Calculated properties

stannite-type copper zinc tin sulfide was studied in B3PW91, where its cell volume (16 atoms) equals 324.3 Å³.
IrNbTa₂W (Fmm2, no. 42) was studied in DFT (r2SCAN), where its cell volume (20 atoms) equals 335.6 Å³ and its volume per atom equals 16.78 Å³.
Within MACE-MPA-0 (machine-learned potential), O₄SiSn (P6₃, no. 173) is found to have a cell volume of 237.1 Å³ and a number of formula units Z of 2.
Within DFT (r2SCAN), CHfTeZr (P-3m1, no. 164) is found to have a cell volume of 143.1 Å³, a number of atoms in the cell of 8 and a volume per atom of 17.89 Å³.
B₂Be₂MnZr (P-3m1, no. 164) was studied in DFT (r2SCAN), where its cell volume (Z = 1) equals 58.92 Å³.
BaP₃ (C2/m, no. 12) was studied in r²SCAN+rVV10, where its cell volume equals 387.2 Å³, its number of formula units Z equals 4 and its volume per atom equals 24.20 Å³.
MoReS₂Se₂ (P-6m2, no. 187) was studied in PBE+D3(BJ), where its cell volume (Z = 1) equals 112.0 Å³ and its volume per atom equals 18.66 Å³.
Within r²SCAN+rVV10, monocarbonate AFm (Ca₄Al₂(CO₃)(OH)₁₂·5H₂O) is found to have a cell volume (49 atoms) of 414.0 Å³.
Within DFT (PBE), YCo4In (F-43m) is found to have a cell volume of 352.8 Å³, a number of formula units Z of 4 and a volume per atom of 14.70 Å³.
hexagonal gallium(II) sulfide was studied in rVV10, where its cell volume equals 178.2 Å³ and its number of formula units Z equals 4.
Ca5Ag3 (I4/mcm) was studied in DFT (r2SCAN), where its cell volume (Z = 4) equals 946.2 Å³.
Within DFT (r2SCAN), LaPdAl2 (Cmcm) is found to have a cell volume (Z = 4) of 343.8 Å³.
vanadium digermanide (I4/mmm, no. 139) was studied in CHGNet 0.3.0 (machine-learned potential), where its cell volume equals 90.07 Å³ and its number of atoms in the cell equals 6.
GaN₂Y (P3m1, no. 156) was studied in DFT (PBE), where its cell volume equals 61.06 Å³ and its number of atoms in the cell equals 4.
Within DFT (PBEsol), B₄Cr₂Ta (Immm, no. 71) is found to have a cell volume (Z = 2) of 120.7 Å³ and a volume per atom of 8.622 Å³.
Within SevenNet-l3i5 (machine-learned potential), AlMgRuZr (F-43m, no. 216) is found to have a cell volume (Z = 4) of 277.1 Å³.
Within r²SCAN+SOC, A15 GeMo₃ (Pm-3n, no. 223) is found to have a cell volume of 120.0 Å³, a number of atoms in the cell of 8 and a volume per atom of 15.01 Å³.
Within PET-MAD-S 1.6 (machine-learned potential), zinc germanium arsenide (R3m, no. 160) is found to have a cell volume (hexagonal axes) of 273.7 Å³ and a number of formula units Z of 3.
Within DFT (LDA), Sn2S3 (C2/m) is found to have a cell volume (Z = 2) of 216.0 Å³.
AuC₄Nb₈Sn₃ (Imm2, no. 44) was studied in PET-OMAD-S (machine-learned potential), where its cell volume (32 atoms) equals 489.9 Å³.
Within revPBE+D3, osmium ditelluride (Pa-3, no. 205) is found to have a cell volume of 259.2 Å³ and a number of formula units Z of 4.
Al₄GaSb₅ (Imm2, no. 44) was studied in DFT (r2SCAN), where its cell volume equals 586.8 Å³, its number of formula units Z equals 2 and its volume per atom equals 29.34 Å³.
BaZrSe3 (I4/mcm) was studied in N12, where its cell volume equals 549.1 Å³ and its number of formula units Z equals 4.
Bi₂Ga₃In₂ (C2/m, no. 12) was studied in r²SCAN+rVV10, where its cell volume equals 348.2 Å³ and its number of atoms in the cell equals 14.
titania(B) (C2/m, no. 12) was studied in Buckingham (force field), where its cell volume (24 atoms) equals 286.5 Å³.
Within GFN1-xTB (tight binding), Ir₆Pt (C2/m, no. 12) is found to have a cell volume (14 atoms) of 219.4 Å³.
titanium(IV) chloride (C2/c, no. 15) was studied in optB88-vdW, where its cell volume (Z = 4) equals 488.5 Å³.
Within r²SCAN+U, lanthanum cobalt oxide (R-3c, no. 167) is found to have a cell volume (hexagonal axes) of 334.8 Å³ and a number of formula units Z of 6.
Within DFT (r2SCAN), AgAu₄Zn₂ (I4/mmm, no. 139) is found to have a cell volume (14 atoms) of 249.2 Å³.
Within HSEsol, 2H graphite (carbon) is found to have a cell volume of 37.56 Å³, a number of atoms in the cell of 4 and a volume per atom of 9.390 Å³.
BaTlPbH (P3m1) was studied in r²SCAN+rVV10, where its cell volume (Z = 1) equals 111.2 Å³.
Pb₄S₂SeTe (R3m, no. 160) was studied in PET-OMAD-S (machine-learned potential), where its cell volume (hexagonal axes) equals 676.8 Å³ and its number of formula units Z equals 3.